BaSnO3 (R-3m) was studied in r2SCAN with spin–orbit coupling, where its spin splitting of the valence band equals 0.00 meV, its valence-band linear Rashba/Dresselhaus spin-splitting coefficient equals 0.00 eV Å, its CB spin splitting equals 0.00 meV and its linear spin-splitting coefficient of the conduction band equals 0.00 eV Å. Ba4SiI4 (C2/m) was studied in r2SCAN with spin–orbit coupling, where its spin splitting of the valence band equals 0.00 meV, its valence-band linear Rashba/Dresselhaus spin-splitting coefficient equals 0.00 eV Å, its CB spin splitting equals 0.00 meV and its linear spin-splitting coefficient of the conduction band equals 0.00 eV Å. strontium diazide (Fddd) was studied in r2SCAN with spin–orbit coupling, where its spin splitting of the valence band equals 0.00 meV, its valence-band linear Rashba/Dresselhaus spin-splitting coefficient equals 0.00 eV Å, its CB spin splitting equals 0.00 meV and its linear spin-splitting coefficient of the conduction band equals 0.00 eV Å. B₂Cs₂LaLiO₆ (Pbcm) was studied in r2SCAN with spin–orbit coupling, where its spin splitting of the valence band equals 0.00 meV, its valence-band linear Rashba/Dresselhaus spin-splitting coefficient equals 0.00 eV Å, its CB spin splitting equals 0.00 meV and its linear spin-splitting coefficient of the conduction band equals 0.00 eV Å. Within r2SCAN with spin–orbit coupling, beryllium polyphosphate (C222₁) is found to have a spin splitting of the valence band of 0.00 meV and a CB spin splitting of 0.00 meV. AlAs₂KO₇ (P-1) was studied in r2SCAN with spin–orbit coupling, where its spin splitting of the valence band equals 0.00 meV, its valence-band linear Rashba/Dresselhaus spin-splitting coefficient equals 0.00 eV Å, its CB spin splitting equals 0.00 meV and its linear spin-splitting coefficient of the conduction band equals 0.00 eV Å. Within r2SCAN with spin–orbit coupling, Ca₃H₂Sn (Cmcm) is found to have a spin splitting of the valence band of 0.00 meV, a valence-band linear Rashba/Dresselhaus spin-splitting coefficient of 0.00 eV Å, a CB spin splitting of 0.00 meV and a linear spin-splitting coefficient of the conduction band of 0.00 eV Å. KTlIn2Cl8 (I-4) was studied in r2SCAN with spin–orbit coupling, where its spin splitting of the valence band equals 12 meV and its CB spin splitting equals 99 meV. Ba₆O₈Po (Fm-3m) was studied in r2SCAN with spin–orbit coupling, where its spin splitting of the valence band equals 0.00 meV, its valence-band linear Rashba/Dresselhaus spin-splitting coefficient equals 0.00 eV Å, its CB spin splitting equals 0.00 meV and its linear spin-splitting coefficient of the conduction band equals 0.00 eV Å. Within r2SCAN with spin–orbit coupling, HfNa₂S₄Sr (P2/m) is found to have a spin splitting of the valence band of 0.00 meV, a valence-band linear Rashba/Dresselhaus spin-splitting coefficient of 0.00 eV Å, a CB spin splitting of 0.00 meV and a linear spin-splitting coefficient of the conduction band of 0.00 eV Å. Ag₂Ba₂F₂SeTe (P4mm) was studied in r2SCAN with spin–orbit coupling, where its spin splitting of the valence band equals 0.00 meV, its valence-band linear Rashba/Dresselhaus spin-splitting coefficient equals 0.07 eV Å and its CB spin splitting equals 0.00 meV. AuLaSTe (Pbcm) was studied in r2SCAN with spin–orbit coupling, where its spin splitting of the valence band equals 0.00 meV, its valence-band linear Rashba/Dresselhaus spin-splitting coefficient equals 0.00 eV Å, its CB spin splitting equals 0.00 meV and its linear spin-splitting coefficient of the conduction band equals 0.00 eV Å. Within r2SCAN with spin–orbit coupling, IrBrCl2 (C2/m) is found to have a spin splitting of the valence band of 0.00 meV, a valence-band linear Rashba/Dresselhaus spin-splitting coefficient of 0.00 eV Å, a CB spin splitting of 0.00 meV and a linear spin-splitting coefficient of the conduction band of 0.00 eV Å. C₁₅H₉ClN₄O (P-1) was studied in r2SCAN with spin–orbit coupling, where its spin splitting of the valence band equals 0.00 meV, its valence-band linear Rashba/Dresselhaus spin-splitting coefficient equals 0.00 eV Å, its CB spin splitting equals 0.00 meV and its linear spin-splitting coefficient of the conduction band equals 0.00 eV Å. Within r2SCAN with spin–orbit coupling, Au₃C₆Cs₂N₆Na (P6₃/mmc) is found to have a spin splitting of the valence band of 0.00 meV, a valence-band linear Rashba/Dresselhaus spin-splitting coefficient of 0.00 eV Å, a CB spin splitting of 0.00 meV and a linear spin-splitting coefficient of the conduction band of 0.00 eV Å. NaSn2F5 (P42/nbc) was studied in r2SCAN with spin–orbit coupling, where its spin splitting of the valence band equals 0.00 meV, its valence-band linear Rashba/Dresselhaus spin-splitting coefficient equals 0.00 eV Å, its CB spin splitting equals 0.00 meV and its linear spin-splitting coefficient of the conduction band equals 0.00 eV Å. As₂F₁₂Pb (P-4m2) was studied in r2SCAN with spin–orbit coupling, where its spin splitting of the valence band equals 0.00 meV, its CB spin splitting equals 24 meV and its linear spin-splitting coefficient of the conduction band equals 0.25 eV Å. Within r2SCAN with spin–orbit coupling, B₂HfO₆Sn (R-3) is found to have a spin splitting of the valence band of 0.00 meV, a valence-band linear Rashba/Dresselhaus spin-splitting coefficient of 0.00 eV Å, a CB spin splitting of 0.00 meV and a linear spin-splitting coefficient of the conduction band of 0.00 eV Å. Within r2SCAN with spin–orbit coupling, K₂LiPaTe₄ (P2/m) is found to have a spin splitting of the valence band of 0.00 meV, a valence-band linear Rashba/Dresselhaus spin-splitting coefficient of 0.00 eV Å, a CB spin splitting of 0.00 meV and a linear spin-splitting coefficient of the conduction band of 0.00 eV Å. Cr₂Cs₃HO₈ (C2/c) was studied in r2SCAN with spin–orbit coupling, where its spin splitting of the valence band equals 0.00 meV, its valence-band linear Rashba/Dresselhaus spin-splitting coefficient equals 0.00 eV Å, its CB spin splitting equals 0.00 meV and its linear spin-splitting coefficient of the conduction band equals 0.00 eV Å. Cs2RbK2CuSb2 (R-3m) was studied in r2SCAN with spin–orbit coupling, where its spin splitting of the valence band equals 0.00 meV, its valence-band linear Rashba/Dresselhaus spin-splitting coefficient equals 0.00 eV Å, its CB spin splitting equals 0.00 meV and its linear spin-splitting coefficient of the conduction band equals 0.00 eV Å. Within r2SCAN with spin–orbit coupling, InK₂Na₃O₄ (Pnnm) is found to have a spin splitting of the valence band of 0.00 meV, a valence-band linear Rashba/Dresselhaus spin-splitting coefficient of 0.00 eV Å, a CB spin splitting of 0.00 meV and a linear spin-splitting coefficient of the conduction band of 0.00 eV Å. Within r2SCAN with spin–orbit coupling, Br₆PbRbTl (P312) is found to have a spin splitting of the valence band of 32 meV and a CB spin splitting of 0.00 meV.